| compound | space group | system | theory | remark | result |
|---|---|---|---|---|---|
| CuF$_{12}$Rb$_4$Zn$_3$ | I4/mmm, no. 139 | - | r²SCAN+U | - | magnetisation 0.042 T |
| ClSbSe | P3m1, no. 156 | atomically thin sheet, 1 ML | GW (G0W0 from PBE) | - | calculated smallest direct gap 2.975 eV |
| Cs$_2$Lu$_2$SSb$_2$ | I4/mmm, no. 139 | - | r²SCAN+rVV10 | - | band centre from the Fermi level (filled shells, Sb 5s) -8.42 eV; electrons per atom (filled shells, Sb 5p) 4.2; band centre from the Fermi level (filled shells, Sb 5p) -1.54 eV; electrons per atom (filled shells, S 3p) 4.7; band centre from the Fermi level (filled shells, S 3p) -4.70 eV |
| KP$_2$Rh$_2$ | I4/mmm, no. 139 | - | r2SCAN | - | permittivity at 633 nm (ε1) 7.7; permittivity at 633 nm (ε2) 7.6 |
| Au$_4$LaSc$_2$Si$_4$Y | C2/m, no. 12 | - | vdW-DF2 | - | density of states within about 0.4 eV of the Fermi level 0.518 states/eV per atom |
| NbSe$_4$Ti | P2/m, no. 10 | (001) biaxial strain, ε = +2% | GFN1-xTB (tight binding) | doubtful: it relaxed to a cell whose proportions differ from the given one's by over 8% | lowest optical phonon at the zone centre (negative if imaginary) 50.55 cm⁻¹ |
| Ba2AuP3 | Fmmm | - | r²SCAN+rVV10 | - | volume 26.4 Å³/atom |
| CoHPO$_4$·H$_2$O | R$\bar{3}$, no. 148 | - | r²SCAN+U | - | electrons per atom (filled shells, Co 3d) 7.2; band centre from the valence band top (filled shells, Co 3d) -2.25 eV; electrons per atom (filled shells, H 1s) 0.4; band centre from the valence band top (filled shells, H 1s) -8.07 eV; electrons per atom (filled shells, P 3p) 1.1; band centre from the valence band top (filled shells, P 3p) -5.88 eV |
| SrGa2Si2O8 | P21/c | Mg on Ga's site, site 4e at 0.43 0.07 0.73 | HSE06 | - | transition level above valence band (0/-1) 1.17 eV; transition level below conduction band (0/-1) 4.80 eV |
| NTiY | Cmm2, no. 35 | - | r2SCAN | - | largest atomic moment 0.27 μB; magnetisation 0.02 T; size of the spin polarisation at Fermi level 4 % |
| B$_3$NO$_{10}$Pb$_3$ | Pnma, no. 62 | - | r²SCAN+rVV10 | - | formation energy -1.77 eV/atom |
| NiTiMoO6 | P42nm | - | r²SCAN+U | - | field gradient Vzz (Ni) 0.76 ×10²¹ V/m²; field gradient's asymmetry (Ni) 0.85; quadrupole coupling size (Ni) 2.98 MHz; highest NQR line (Ni) 1.66 MHz; field gradient Vzz (Ti) 0.36 ×10²¹ V/m²; field gradient's asymmetry (Ti) 0.06 |
| In$_x$Ga$_{1-x}$Se (x = 0.5) | P$\bar{6}$m2, no. 187 | random-alloy phase | HSE06 | - | calculated band gap 1.44 eV |
| CaCuIn2 | Cmcm | Cu and In on each other's sites, charge: 0 | r2SCAN | - | energy to exchange two nearby atoms 0.80 eV |
| BaNi4In6 | I-42m | - | r2SCAN | - | elastic constant (C11) 154 GPa; elastic constant (C12) 33.2 GPa; elastic constant (C13) 53.2 GPa; elastic constant (C33) 150 GPa; elastic constant (C44) 48.1 GPa; elastic constant (C66) 37.4 GPa |
| K3GaSe3 | P21/c | - | r²SCAN+rVV10 | - | electron density of states mass 0.30 m_e; effective density of conduction states at 300 K 4.1e+18 per cm³; distance to the next conduction band 0.12 eV; hole mass 3.3 m_e; hole density of states mass 4.7 m_e; effective density of valence states at 300 K 2.5e+20 per cm³ |
| Pt2Pd8Bi | C2/m | (100) surface, 13.8 Å film | r2SCAN | - | calculated band gap 0.00 eV |
| CrCm$_2$O$_6$ | C2/c, no. 15 | - | HSE06 | - | calculated least direct gap 2.62 eV; calculated band gap with spin-orbit coupling 2.13 eV |
| Cu$_2$MgS$_2$Se$_2$Si | Fmm2, no. 42 | nitrogen dopant on a selenium site, Δμ at the growth limit of lowest defect ΔH$_f$ | r²SCAN with HSE06 band edges | further charges may be stable | formation energy with Fermi level in mid gap 1.90 eV |
| CoNi$_5$Se$_8$ | F$\bar{4}$3m, no. 216 | - | r2SCAN | - | plasma frequency 2.87 eV; rms Fermi velocity 3.83 ×10⁵ m/s; resistivity times mean free path 25.4 ×10⁻¹⁶ Ω m²; spin polarisation of current -44 % |
| Ba$_6$In$_5$N | R$\bar{3}$c, no. 167 | - | r2SCAN | - | log moment slope with log volume 5.92; hydrostatic bulk modulus 28.1 GPa |
| Mg2CuAlS4 | I-42m | - | MACE-MPA-0 (machine-learned potential) | - | formation energy -1.11 eV/atom |
| cubic perovskite thallium manganese trichloride | Pm$\bar{3}$m, no. 221 | - | PBEsol | - | volume 23.7 Å³/atom |
| FeMn$_2$Rh$_3$Zr$_6$ | Cmmm, no. 65 | - | AM05 | - | volume 16.3 Å³/atom |